First-principles data

Compound & Space group & Theory & Optical constant k of the film at 365 nm & Refractive index n of the film at 365 nm \\
\hline
MgPt$_{7}$Ge$_{2}$ & I4/mmm & r²SCAN, with independent particles & 2.81 & 1.91 \\
NaSc3Se4 & P63/mmc & r²SCAN, with independent particles & 1.00 & 2.67 \\